{"compound": "low-temperature phase MnBi", "space_group": "P63/mmc", "method": "r2SCAN", "reflectance (450 nm) [%]": 53, "reflectance (550 nm) [%]": 52, "reflectance (633 nm) [%]": 48, "reflectance (650 nm) [%]": 49}
{"compound": "GeRuSc", "space_group": "P-62m", "method": "r2SCAN", "reflectance (450 nm) [%]": 49, "reflectance (550 nm) [%]": 45, "reflectance (633 nm) [%]": 54, "reflectance (650 nm) [%]": 55}